Computed values

r²SCAN predicts that AgPbScF6 (P-31c) has an electric field gradient V_zz at Ag of 3.64 ×10²¹ V/m², an EFG asymmetry parameter η at the Ag site of 0.00, an electric field gradient V_zz at Pb of 2.98 ×10²¹ V/m², an EFG asymmetry parameter η at the Pb site of 0.00, an electric field gradient V_zz at Sc of 0.55 ×10²¹ V/m² and an EFG asymmetry parameter η at the Sc site of 0.00.
r²SCAN+rVV10 and r²SCAN predicts that CdInPS (R3m) has a Fröhlich coupling constant α for electrons of 0.264, an electron-polaron binding energy E_b of 10 meV, an electron polaron effective mass of 0.11 m₀, a hole Fröhlich coupling constant of 0.556, an E_bind of the hole polaron of 22 meV and a hole-polaron mass m_pol of 0.55 m₀.
N12-SX predicts that the cadmium oxide (110) surface (I4/mcm) (d_slab = 10.8 Å) has a surface electron affinity χ of 4.07 eV.
r²SCAN predicts that La2CuP2O (C2/m) has a ratio of bulk to shear moduli (K/G) of 2.13, a longitudinal sound velocity of 5.09 km s⁻¹, a speed of sound (transverse waves) of 2.73 km s⁻¹, an average elastic wave velocity v_m of 3.05 km s⁻¹, a Debye temperature of 334 K and a minimum lattice thermal conductivity of 0.79 W m⁻¹ K⁻¹.
rVV10 predicts that a two-dimensional (2D) nanosheet of hafnium tin platinum selenide HfSnPtSe6 (Cm) (layer count 2) has a cleaving energy of 0.43 J/m².
r²SCAN+rVV10 predicts that ThNi2(10-10)/LaGa2(10-11) has an interfacial work of separation of 3.13 J/m², a smallest cross-interface atomic separation of 2.32 Å and a ΔΦ (ThNi2 relative to LaGa2) of 1.06 eV.
GGA-PBEsol gives CdPb4SeTe4 (Imm2) an atomic volume of 31.9 Å^3/atom.
r²SCAN+rVV10 with HSE06 band edges gives N on P's site in wurtzite InP (P63mc) (in the growth that favours it most) a defect formation enthalpy with the Fermi energy at midgap of 1.49 eV.
r²SCAN predicts that amorphous Al48Si39Y13 oxide (remark: a learned potential made the glass) has a ΔE_f of -3.126 eV/atom.
r²SCAN predicts that the Sc-Pd-Cu-Al compound Sc4Pd2CuAl (R-3m) has a real part ε_1 of the complex permittivity for 633 nm light of -1.6 and a dielectric loss factor ε″ at 633 nm wavelength of 8.7.
r²SCAN+U gives NiRhBO5 (P-1) a magnetization M of 0.13 μB per atom.
r²SCAN+rVV10 predicts that the Sr-Pd-Bi compound SrPd3Bi3 (P63/m) has an imaginary dielectric function ε_2 (interband only) at 3 eV of 9.6 and an imaginary dielectric function ε_2 (interband only) at 5 eV of 6.6.
r²SCAN predicts that coesite (silica) (for T = 600 K) has a third-order force as a percentage of the second-order force for classical thermal displacements of 18, a percentage contribution of four-phonon processes to the scattering of heat-carrying phonons of 26 and a percentage of κ_lat carried by phonon coherences of 23.
GGA-PBEsol predicts that V4CN3 (P2/m) (at the lattice parameters of Nb4CN3) (remark: doubtful) has a λ of 0.896 and an electron MFP at room temperature of 1.460 nm.
r²SCAN gives the Ca-Sn compound CaSn7 (Fm-3m) (remark: metallic, and in good metals electrons carry most of the heat) a ratio of bulk to shear moduli (K/G) of 2.96, a longitudinal sound velocity of 3.29 km s⁻¹, a speed of sound (transverse waves) of 1.59 km s⁻¹, an average elastic wave velocity v_m of 1.79 km s⁻¹, a Debye temperature of 177 K and a minimum lattice thermal conductivity of 0.40 W m⁻¹ K⁻¹.
HSE predicts that the cesium potassium beryllium chloride CsKBe2Cl6 (C2/c) has a calculated energy gap of 6.73 eV.
r²SCAN+rVV10 with HSE06 band edges gives Cd on Se's site in Mg2CdSe3 (Cc) (site 4a at 0.37 0.09 0.12) a zero-phonon energy for hole capture at a centre of charge +1 of 1.75 eV, an E_rel (h⁺ capture at q = +1) of 0.72 eV, a mean phonon energy E_ph for capture of a hole by the +1 charge state of 16 meV, a crossing-point barrier for nonradiative multiphonon hole capture by the center in charge state +1 of 0.37 eV, an emission peak energy for radiative hole capture in charge state +1 of 1.03 eV and an emission linewidth at room temperature for hole capture by the +1 charge state of 0.46 eV.
Boltzmann equation in r²SCAN+rVV10, with Mg's mass set to 112.4 gives ordered Mg0.25Cd0.75Se (P-43m) (temperature: 300, grain: 20, mass of: Mg, mass: 112.4) a κ_l,avg (T = 300 K, grain size 20 nm, BTE/r2SCAN, mass of one species altered) of 1.62 W m⁻¹ K⁻¹.
r²SCAN gives the orthorhombic SrNbO3 (001) surface a surface energy σ of 1.44 J/m².
HSE06+SOC gives Sc2Rh5SiB2 (P4/mbm) a σ/τ (undoped, 300 K) of 250 ×10¹⁸ per Ω m s, a σ/τ (undoped, 600 K) of 250 ×10¹⁸ per Ω m s and a σ/τ (undoped, 900 K) of 240 ×10¹⁸ per Ω m s.
GGA-PBEsol predicts that the Y-Co-Ru-Ni compound Y2Co3Ru3Ni4 (P6/mmm) ((2+2) SL) has a calculated energy gap of 0.00 eV.
HSE gives CaEuCl4 (Cmmm) a calculated energy gap of 3.58 eV.
r²SCAN+rVV10 gives Pt3Sn(111) bonded to lithium tantalate (10−10) (lithium niobate type) (remark: this method failed a lab check: a work of adhesion's change between two substrates) an interfacial work of separation of 1.01 J/m², a work of adhesion W_ad (at most 2γ_metal) of 1.01 J/m² and a Young–Dupré contact angle of 114 degrees.
r²SCAN predicts that the barium rhodium platinum antimonide Ba2Rh3PtSb4 (P-4m2) has a mean Bader effective charge Q_B of Ba of 1.28 e, a mean Bader effective charge Q_B of Rh of -0.70 e, a mean Bader effective charge Q_B of Pt of -0.89 e and a mean Bader effective charge Q_B of Sb of 0.11 e.
r²SCAN predicts that ordered ZnSe0.5S0.5 (R3m) (for T = 600 K) has a lattice thermal conductivity (k_L) of 7.7 W m⁻¹ K⁻¹, a monoisotopic lattice thermal conductivity of 7.8 W m⁻¹ K⁻¹, a lattice thermal conductivity including grain-boundary scattering (100 nm grains) of 4.0 W m⁻¹ K⁻¹, a thermal diffusivity of the lattice of 4.0 mm²/s, a constant-volume volumetric heat capacity ρc_v of 1.92 MJ/(m³ K) and an anharmonic phonon linewidth as a percentage of phonon frequency (weighted by heat capacity) of 3.7.
r²SCAN predicts that FeB-type hafnium monosilicide has a one-dimensional r.m.s. amplitude of vibration of hafnium atoms at 298 K of 0.056 Å and a one-dimensional r.m.s. amplitude of vibration of silicon atoms at 298 K of 0.062 Å.
r²SCAN predicts that Cd2Hg2SSe3 (P3m1) has a wavenumber of the lowest-lying optical phonon at the Brillouin zone centre (negative if imaginary) of 18.43 cm⁻¹, a κ_l,avg (300 K) of 0.817 W m⁻¹ K⁻¹, an in-plane (⊥ c) lattice thermal conductivity at room temperature of 0.972 W m⁻¹ K⁻¹, a c-axis component of the lattice thermal conductivity tensor at room temperature of 0.508 W m⁻¹ K⁻¹ and an isotopically pure lattice thermal conductivity κ_pure at room temperature, averaged over x, y and z of 0.823 W m⁻¹ K⁻¹.
r²SCAN+U gives the manganese zirconium tin oxide MnZrSnO6 (P42nm) an electron effective mass for density of states calculations of 1.2 m₀, a CB effective density of states at room temperature of 3.3e+19 cm^-3, a CB1–CB2 separation within the CBM spin channel of 0.07 eV, an effective hole mass of 1.9 m₀, an effective hole mass for density of states calculations of 1.8 m₀ and an effective density of states for holes at room temperature of 6.2e+19 cm^-3.
HSE predicts that an In-on-Nb substitution (In_Nb) (5-fold site) in barium niobium oxide Ba2Nb5O9 (P4/mmm) (on 1 of 10 sublattice sites) has a substitution energy E_sub of 3.17 eV.
GW (G₀W₀@HSE06) predicts that ordered SrSe0.25S0.75 (C2/m) has a calculated energy gap of 4.42 eV.
r²SCAN+rVV10 gives Rb2PbThSe4 (P2/m) (at 300 K) a frequency at 50% cumulative lattice thermal conductivity of 33 cm⁻¹ and a frequency at 90% cumulative lattice thermal conductivity of 94 cm⁻¹.
r²SCAN predicts that Sr3Co(CN)3 (P63/m) (for T = 300 K) has a third-order force as a percentage of the second-order force for classical thermal displacements of 17.